C4H12Cl2CoN20 (P4nc)
functional: r²SCAN
remark: doubtful
harmonic mean of the directional hole effective masses: 1.583 m₀

GaB2N2P (I-4m2)
functional: GGA-PBEsol
harmonic mean of the directional hole effective masses: 0.329 m₀
G_Hill: 164.6 GPa
Hill-averaged Young's modulus: 393.1 GPa
single-crystal elastic constant C11: 450.6 GPa
single-crystal elastic constant C12: 38.27 GPa

Li2CdSTe (P3m1)
functional: r2SCAN+SOC
harmonic mean of the directional hole effective masses: 0.343 m₀

GaAlPAs (P3m1), +1.5% equibiaxial strain in (0001)
functional: WC
harmonic mean of the directional hole effective masses: 0.195 m₀
energy relative to the unstrained structure: 5.295 meV/atom
mean in-plane stress σ∥ (positive = tensile): 2.523 GPa

Ca2Zn2SO3 (Pmm2)
functional: r2SCAN+rVV10
harmonic mean of the directional hole effective masses: 0.497 m₀

GeC (Cmmm)
functional: GGA-PBEsol
remark: doubtful: the gap is so narrow that the bands may be inverted
harmonic mean of the directional hole effective masses: 0.070 m₀

C3H9ClSi (P21/m), pressurized to 4 GPa
functional: TM
harmonic mean of the directional hole effective masses: 1.507 m₀

KCuC2 (P4/mmm)
functional: HSE
harmonic mean of the directional hole effective masses: 1.049 m₀